First-principles data

* CuRbH2 (space group C2/c), temperature: 600, bands: hse06, doping: 21: Boltzmann transport with scattering in proportion to the density of states (r2SCAN's bands fitted to HSE06's, with spin-orbit coupling) thermopower at 600 K for electron doping of 10²¹ cm⁻³ in the DOS scattering model -14 μV/K, Seebeck coefficient α with DOS-proportional scattering at a p-type doping level of 10²¹ cm⁻³ and 600 K 107 μV/K
* TiTlLi3Se4 (space group P-43m), temperature: 600, doping: 21: scattering in proportion to the density of states in r2SCAN with spin-orbit coupling thermopower at 600 K for electron doping of 10²¹ cm⁻³ in the DOS scattering model -91 μV/K, Seebeck coefficient α with DOS-proportional scattering at a p-type doping level of 10²¹ cm⁻³ and 600 K 130 μV/K
* Mg2RuH4 (space group Cmcm), temperature: 600, bands: hse06, doping: 21: Boltzmann transport with scattering in proportion to the density of states (r2SCAN's bands fitted to HSE06's, with spin-orbit coupling) thermopower at 600 K for electron doping of 10²¹ cm⁻³ in the DOS scattering model -55 μV/K, Seebeck coefficient α with DOS-proportional scattering at a p-type doping level of 10²¹ cm⁻³ and 600 K -9 μV/K